Computed values

compound & space group & theory & result \\
\hline
Na2Nb2As2O & I4/mmm & PBEsol & unit cell volume (Z = 2) 261.2 Å³; volume per atom 18.66 Å³ \\
Cu4S3Tl & P4/mmm, #123 & r2SCAN & conventional cell volume 139.7 Å³; number of formula units Z 1; volume per atom 17.47 Å³ \\
Ba3Na3P2Sb & P-62m, #189 & PET-OMat-S (machine-learned potential) & conventional cell volume 279.0 Å³; number of formula units Z 1 \\
AlB2N3 & R-3c, #167 & vdW-DF2 & volume of the unit cell (hexagonal axes, Z = 6) 404.2 Å³ \\
Li2AlGaO4 & C2221 & PBEsol & cell volume V 351.4 Å³; number of formula units Z 4 \\
Co2Fe2Pd & C2/m, #12 & PBEsol & volume of the conventional unit cell (10 atoms) 117.5 Å³ \\
C2Cd2W & Imm2, #44 & PBEsol & unit cell volume 183.7 Å³; number of formula units Z 2; volume per atom 18.37 Å³ \\
Sr3Zn2P4 & C2/m & SOGGA & unit cell volume (18 atoms) 394.2 Å³; volume per atom 21.90 Å³ \\
zinc blende tantalum carbide & - & r2SCAN & unit cell volume 111.8 Å³; number of formula units Z 4; volume per atom 13.98 Å³ \\
Al2Th & Fd-3m, #227 & r2SCAN & volume of the conventional unit cell (Z = 8) 519.1 Å³ \\
F5K2Ni & P4/mmm, #123 & HSE06 & volume of the unit cell (Z = 1) 133.8 Å³; volume per atom 16.73 Å³ \\
tetragonal tungsten monoboride & - & BLYP & conventional cell volume 173.1 Å³; number of formula units Z 8 \\
NbSi6V2 & C222, #21 & r2SCAN & unit-cell volume 238.5 Å³; number of atoms in the cell 18 \\
Al2Ga2Sb2SnTe & C2, #5 & r2SCAN & unit cell volume (Z = 2) 475.0 Å³ \\
Co2FeIr2MnPb2 & P-4m2, #115 & PBEsol & unit cell volume 120.1 Å³; number of atoms in the cell 8; volume per atom 15.01 Å³ \\
B2NbTi & Pm, #6 & HSE06 & volume of the conventional unit cell (Z = 1) 43.40 Å³ \\
LaZrSi & P4/nmm & r2SCAN & volume of the unit cell 150.9 Å³; number of formula units Z 2; volume per atom 25.15 Å³ \\
TiHf2TaSe8 & P2/m & LDA & volume of the conventional unit cell (12 atoms) 262.1 Å³; volume per atom 21.84 Å³ \\
HfSi4Ta4Ti3 & Amm2, #38 & SG4 & volume of the conventional unit cell 397.8 Å³; number of atoms in the cell 24; volume per atom 16.57 Å³ \\
C14H13AgClN5O4 & P2_1/m, #11 & r²SCAN+rVV10 & unit-cell volume 780.5 Å³; number of atoms in the cell 76; volume per atom 10.27 Å³ \\
Ca4F6O & P4_2/nmc, #137 & r2SCAN & conventional cell volume 316.6 Å³; number of atoms in the cell 22 \\
MgO2Sn & P3m1, #156 & LDA & unit-cell volume (Z = 1) 59.64 Å³; volume per atom 14.91 Å³ \\
BaGdO4Sc & P4/nmm, #129 & r2SCAN & conventional cell volume (14 atoms) 210.6 Å³; volume per atom 15.04 Å³ \\
In3NPSb & P3m1, #156 & PET-OMat-S (machine-learned potential) & cell volume 153.3 Å³; number of atoms in the cell 6 \\
Be2MgN2 & P-3m1, #164 & LDA & unit cell volume (5 atoms) 36.85 Å³ \\
Cd2GeO6Sn & R3, #146 & PBEsol & volume of the unit cell (hexagonal axes) 340.6 Å³; number of formula units Z 3 \\
Al2Au2LaMg & P-3m1, #164 & r2SCAN & conventional cell volume (Z = 1) 125.9 Å³ \\
W3Ru3Cd & Cm & r2SCAN & cell volume V (Z = 20) 2176 Å³ \\
GeMnPd & P-62m, #189 & r2SCAN & cell volume V 138.5 Å³; number of formula units Z 3 \\
ordered NbAs0.5P0.5 & Pc, #7 & PET-OMAD-S+D3(BJ) (machine-learned potential) & volume of the unit cell 126.5 Å³; number of atoms in the cell 8 \\
Nb2O11Sb4 & P-1, #2 & r2SCAN & cell volume 507.3 Å³; number of atoms in the cell 34; volume per atom 14.92 Å³ \\
TlAlCl4 (thallium tetrachloroaluminate) & Pnma, #62 & r²SCAN+rVV10 & unit cell volume (Z = 4) 675.1 Å³ \\